Simulation summary

ScGaAl<sub>6</sub>N<sub>8</sub> (F-43m) was studied in MACE-MPA-0 (machine-learned potential), where its unit-cell volume equals 721.9 Å³ and its number of formula units Z equals 4.